First-principles data

Calculations on YSc2O4 (Cmcm) with phonons alone in r2SCAN, at 300 K yield an electronic mean free path ℓ at T = 300 K from r²SCAN, with any spin–orbit coupling correction included of 5.7 nm and an intrinsic (phonon-limited) resistivity ρ at 300 K of 56.85 μΩ-cm. With the Boltzmann equation for a metal (on r2SCAN's electron-phonon coupling, with PBEsol's spin-orbit correction), we obtain for CaHf3O (Cmcm) an electronic mean free path ℓ at T = 300 K from r²SCAN, with any spin–orbit coupling correction included of 4.8 nm, an intrinsic (phonon-limited) resistivity ρ at 300 K of 50.23 μΩ-cm, a ρ(300 K) for 8 nm × 8 nm wire (r2SCAN, SOC-corrected where applicable) of 46.4 μΩ-cm, a τ_Drude (300 K, r2SCAN, SOC-corrected where applicable) of 12.1 fs, a ρ_max/ρ_min over directions (r2SCAN, SOC-corrected where applicable) of 3.54 and a lowest principal value of ρ_e-ph at 300 K from r2SCAN with any correction for spin-orbit interaction of 35.15 μΩ-cm. Calculations on Ti6CN2 (P42/mnm) with phonons alone in r2SCAN, at 300 K yield an electronic mean free path ℓ at T = 300 K from r²SCAN, with any spin–orbit coupling correction included of 5.3 nm and an intrinsic (phonon-limited) resistivity ρ at 300 K of 29.05 μΩ-cm. With the Boltzmann equation for a metal (on r2SCAN's electron-phonon coupling, with PBEsol's spin-orbit correction), we obtain for Hf5Ga2C3 (R-3m) an electronic mean free path ℓ at T = 300 K from r²SCAN, with any spin–orbit coupling correction included of 10.4 nm, a phonon contribution to the electrical resistivity at 300 K at the r2SCAN level, with any spin-orbit coupling (SOC) correction included of 21.76 μΩ-cm, a ρ(300 K) for 8 nm × 8 nm wire (r2SCAN, SOC-corrected where applicable) of 26.9 μΩ-cm, a Drude relaxation time at 300 K of 14.72 fs, a ρ_max/ρ_min over directions (r2SCAN, SOC-corrected where applicable) of 6.82 and a lowest principal value of ρ_e-ph at 300 K from r2SCAN with any correction for spin-orbit interaction of 15.57 μΩ-cm. Calculations on Na8Sr (I4/mmm) with phonons alone in r2SCAN, at 300 K yield an electronic mean free path ℓ at T = 300 K from r²SCAN, with any spin–orbit coupling correction included of 25.0 nm and a phonon contribution to the electrical resistivity at 300 K at the r2SCAN level, with any spin-orbit coupling (SOC) correction included of 7.45 μΩ-cm. Calculations on ScRh2In (P63/mmc) with phonons alone in r2SCAN, at 300 K yield an electronic mean free path ℓ at T = 300 K from r²SCAN, with any spin–orbit coupling correction included of 3.2 nm and an intrinsic (phonon-limited) resistivity ρ at 300 K of 58.74 μΩ-cm. With the Boltzmann equation for a metal (on r2SCAN's electron-phonon coupling, with PBEsol's spin-orbit correction), we obtain for Sn2Se3 (P-3m1) an electronic mean free path ℓ at T = 300 K from r²SCAN, with any spin–orbit coupling correction included of 3.9 nm, a phonon contribution to the electrical resistivity at 300 K at the r2SCAN level, with any spin-orbit coupling (SOC) correction included of 127.51 μΩ-cm, a ρ(300 K) for 8 nm × 8 nm wire (r2SCAN, SOC-corrected where applicable) of 143.6 μΩ-cm, a τ_Drude (300 K, r2SCAN, SOC-corrected where applicable) of 5.9 fs, a ratio of the largest to the smallest principal resistivity of 1.79 and a lowest principal resistivity ρ_min at 300 K (phonon scattering only) of 108.77 μΩ-cm. With phonons alone in r2SCAN, at 300 K, we obtain for ZrGe2 (Cmcm) an electronic mean free path ℓ at T = 300 K from r²SCAN, with any spin–orbit coupling correction included of 10.4 nm and a phonon contribution to the electrical resistivity at 300 K at the r2SCAN level, with any spin-orbit coupling (SOC) correction included of 26.76 μΩ-cm. With phonons alone in r2SCAN, at 300 K, we obtain for Ca2YCu2Si2S (R-3m) an electronic mean free path ℓ at T = 300 K from r²SCAN, with any spin–orbit coupling correction included of 10.8 nm and a phonon contribution to the electrical resistivity at 300 K at the r2SCAN level, with any spin-orbit coupling (SOC) correction included of 25.43 μΩ-cm.